[PBE] Fe6GaBi (P-6m2): unit cell volume = 110.5 Å³, number of atoms in the cell = 8, volume per atom = 13.82 Å³
[GFN1-xTB (tight binding)] AlGaP2 (F-43m): unit cell volume = 1403 Å³, number of formula units Z = 16
[PBE] PtNi3Ga4 (R3): unit cell volume (hexagonal axes) = 323.3 Å³, number of formula units Z = 3
[AM05] rhombohedral Cd4ZnTe5 (R3m, No. 160): unit cell volume (hexagonal axes) = 1009 Å³, number of atoms in the cell = 30
[r2SCANh] rhombohedral AgPb15Zr16O48 (R3, No. 146): unit cell volume (hexagonal axes) = 3427 Å³, number of atoms in the cell = 240, volume per atom = 14.28 Å³
[WC] cubic LiPdIn2 (Fm-3m, No. 225): unit cell volume = 283.2 Å³, number of formula units Z = 4, volume per atom = 17.70 Å³
[r2SCAN] TiTaN2 (P3m1): unit cell volume (4 atoms) = 50.24 Å³
[PBEsol] orthorhombic TaIrRhNi (Pmmm, No. 47): unit cell volume = 54.78 Å³, number of formula units Z = 1
[PBEsol] ScSe (P63/mmc): unit cell volume (4 atoms) = 79.48 Å³
[PBE] FeSi-type CoSi: unit cell volume = 86.90 Å³, number of formula units Z = 4
[WC] orthorhombic ZnCd4SSe4 (Imm2, No. 44): unit cell volume = 530.4 Å³, number of formula units Z = 2
[r2SCAN+SOC] orthorhombic Sc4P3S (Cmmm, No. 65): unit cell volume (Z = 2) = 296.2 Å³
[PBEsol] orthorhombic LaScPtFeZn4 (Amm2, No. 38): unit cell volume = 281.9 Å³, number of formula units Z = 2
[PBE] WC-type NbN (P-6m2, No. 187): unit cell volume (Z = 1) = 21.89 Å³, volume per atom = 10.95 Å³
[r2SCAN] CaMgYWO6 (Cm): unit cell volume (20 atoms) = 249.8 Å³
[PET-MAD-S 1.6 (machine-learned potential)] rhombohedral KClF6 (R-3, No. 148): unit cell volume (hexagonal axes, 24 atoms) = 331.7 Å³
[r2SCAN] rock-salt InN: unit cell volume = 100.9 Å³, number of atoms in the cell = 8
[PBE] monoclinic CoNbO4 (C2/m, No. 12): unit cell volume (Z = 4) = 288.5 Å³
[PET-OMat-S (machine-learned potential)] tetragonal MoNi5 (P4/mmm, No. 123): unit cell volume = 69.58 Å³, number of formula units Z = 1
[r2SCAN] orthorhombic Re4CoOs2Ir (Amm2, No. 38): unit cell volume = 221.6 Å³, number of atoms in the cell = 16, volume per atom = 13.85 Å³
[rev-vdW-DF2] ilmenite NaSbO3 (R-3): unit cell volume (hexagonal axes) = 397.8 Å³, number of atoms in the cell = 30, volume per atom = 13.26 Å³
[r2SCAN+rVV10] Ba6Au2Al (Fmmm): unit cell volume (36 atoms) = 1512 Å³
[r2SCAN] rhombohedral Hf4NbC5 (R-3m, No. 166): unit cell volume (hexagonal axes, Z = 3) = 366.6 Å³
[r2SCAN+rVV10] hexagonal BaThN2 (P63/mmc, No. 194): unit cell volume = 155.5 Å³, number of atoms in the cell = 8, volume per atom = 19.44 Å³